First-principles data

Electrons in HT-clinoenstatite MgSiO3 was studied in r2SCAN with spin–orbit coupling, where its highest power factor normalised by the relaxation time at 300 K equals 2.8 ×10¹⁰ W/(m K² s), its highest power factor normalised by the relaxation time at 600 K equals 7.7 ×10¹⁰ W/(m K² s) and its highest power factor normalised by the relaxation time at 900 K equals 14 ×10¹⁰ W/(m K² s).
Holes in ReGaSi in P4/nmm was studied in HSE06 with spin–orbit coupling, where its highest power factor normalised by the relaxation time at 300 K equals 6.4 ×10¹⁰ W/(m K² s), its highest power factor normalised by the relaxation time at 600 K equals 17 ×10¹⁰ W/(m K² s) and its highest power factor normalised by the relaxation time at 900 K equals 30 ×10¹⁰ W/(m K² s).
Within HSE06 with spin–orbit coupling, electrons in BaWN3 in C2/m is found to have a highest power factor normalised by the relaxation time at 300 K of 12 ×10¹⁰ W/(m K² s), a highest power factor normalised by the relaxation time at 600 K of 18 ×10¹⁰ W/(m K² s) and a highest power factor normalised by the relaxation time at 900 K of 24 ×10¹⁰ W/(m K² s).
Electrons in CaSnO3 in R-3 was studied in r2SCAN with spin–orbit coupling, where its highest power factor normalised by the relaxation time at 300 K equals 2.6 ×10¹⁰ W/(m K² s), its highest power factor normalised by the relaxation time at 600 K equals 7.1 ×10¹⁰ W/(m K² s) and its highest power factor normalised by the relaxation time at 900 K equals 13 ×10¹⁰ W/(m K² s).
Within HSE06 with spin–orbit coupling, electrons in Be2SnGeP4 in I-4 is found to have a highest power factor normalised by the relaxation time at 300 K of 10 ×10¹⁰ W/(m K² s), a highest power factor normalised by the relaxation time at 600 K of 37 ×10¹⁰ W/(m K² s) and a highest power factor normalised by the relaxation time at 900 K of 75 ×10¹⁰ W/(m K² s).
Within HSE06 with spin–orbit coupling, holes in RbSb2(PO4)(SO4)2 in P-1 is found to have a highest power factor normalised by the relaxation time at 300 K of 10 ×10¹⁰ W/(m K² s), a highest power factor normalised by the relaxation time at 600 K of 12 ×10¹⁰ W/(m K² s) and a highest power factor normalised by the relaxation time at 900 K of 14 ×10¹⁰ W/(m K² s).
Electrons in TlSe-type In0.5Ga0.5Se in I4/mcm was studied in HSE06 with spin–orbit coupling, where its maximum PF/τ at 300 K with a Seebeck coefficient of at least 100 μV/K in magnitude equals 2.5 ×10¹⁰ W/(m K² s), its maximum PF/τ at 600 K with a Seebeck coefficient of at least 100 μV/K in magnitude equals 8.6 ×10¹⁰ W/(m K² s) and its maximum PF/τ at 900 K with a Seebeck coefficient of at least 100 μV/K in magnitude equals 19 ×10¹⁰ W/(m K² s).
Within HSE06 with spin–orbit coupling, electrons in triclinic WO3 in P-1 is found to have a highest power factor normalised by the relaxation time at 300 K of 15 ×10¹⁰ W/(m K² s), a highest power factor normalised by the relaxation time at 600 K of 30 ×10¹⁰ W/(m K² s) and a highest power factor normalised by the relaxation time at 900 K of 45 ×10¹⁰ W/(m K² s).
Within r2SCAN with spin–orbit coupling, electrons in MgZnPtO4 in Imma is found to have a highest power factor normalised by the relaxation time at 300 K of 14 ×10¹⁰ W/(m K² s), a highest power factor normalised by the relaxation time at 600 K of 40 ×10¹⁰ W/(m K² s) and a highest power factor normalised by the relaxation time at 900 K of 64 ×10¹⁰ W/(m K² s).
Within HSE06 with spin–orbit coupling, electrons in ordered Ba0.5Ca0.5O2 in P-1 is found to have a highest power factor normalised by the relaxation time at 300 K of 5.1 ×10¹⁰ W/(m K² s), a highest power factor normalised by the relaxation time at 600 K of 16 ×10¹⁰ W/(m K² s) and a highest power factor normalised by the relaxation time at 900 K of 31 ×10¹⁰ W/(m K² s).
Within r2SCAN with spin–orbit coupling, holes in IrSiS in P21/c (remark: The undoped crystal's own electrons and holes change the coefficient by 10 μV/K or more up to 10¹⁸ per cm³ at 900 K, and the second set's often at heavier doping and lower temperature too. Those values hang on the gap, and on giving electrons and holes the same relaxation time. r2SCAN usually makes a gap too narrow. HSE06 gives these bands a gap of 1.75 eV) is found to have a maximum PF/τ at 300 K with a Seebeck coefficient of at least 100 μV/K in magnitude of 19 ×10¹⁰ W/(m K² s).
Holes in ordered BaSe0.2S0.8 in Immm was studied in HSE06 with spin–orbit coupling, where its highest power factor normalised by the relaxation time at 300 K equals 16 ×10¹⁰ W/(m K² s), its highest power factor normalised by the relaxation time at 600 K equals 32 ×10¹⁰ W/(m K² s) and its highest power factor normalised by the relaxation time at 900 K equals 46 ×10¹⁰ W/(m K² s).
Within HSE06 with spin–orbit coupling, electrons in tetragonal AgInSe2 is found to have a highest power factor normalised by the relaxation time at 300 K of 1.2 ×10¹⁰ W/(m K² s), a highest power factor normalised by the relaxation time at 600 K of 3.3 ×10¹⁰ W/(m K² s) and a highest power factor normalised by the relaxation time at 900 K of 6.0 ×10¹⁰ W/(m K² s).
Electrons in Bi2Se2S in R-3m was studied in HSE06 with spin–orbit coupling, where its highest power factor normalised by the relaxation time at 300 K equals 1.6 ×10¹⁰ W/(m K² s), its highest power factor normalised by the relaxation time at 600 K equals 5.6 ×10¹⁰ W/(m K² s) and its highest power factor normalised by the relaxation time at 900 K equals 11 ×10¹⁰ W/(m K² s).
Holes in Ca3Ga2As4 in Pnnm was studied in r2SCAN with spin–orbit coupling (remark: The undoped crystal's own electrons and holes change the coefficient by 10 μV/K or more up to 10¹⁸ per cm³ at 600 K and up to 10¹⁹ at 900 K, and the second set's often at heavier doping and lower temperature too. Those values, of which some even have their sign reversed, hang on the gap, and on giving electrons and holes the same relaxation time. r2SCAN usually makes a gap too narrow. HSE06 gives these bands a gap of 0.77 eV), where its maximum PF/τ at 300 K with a Seebeck coefficient of at least 100 μV/K in magnitude equals 3.2 ×10¹⁰ W/(m K² s), its maximum PF/τ at 600 K with a Seebeck coefficient of at least 100 μV/K in magnitude equals 10 ×10¹⁰ W/(m K² s) and its maximum PF/τ at 900 K with a Seebeck coefficient of at least 100 μV/K in magnitude equals 22 ×10¹⁰ W/(m K² s).
Electrons in SrTiV2O8 in C2/m was studied in r2SCAN with spin–orbit coupling, where its highest power factor normalised by the relaxation time at 300 K equals 7.0 ×10¹⁰ W/(m K² s), its highest power factor normalised by the relaxation time at 600 K equals 14 ×10¹⁰ W/(m K² s) and its highest power factor normalised by the relaxation time at 900 K equals 18 ×10¹⁰ W/(m K² s).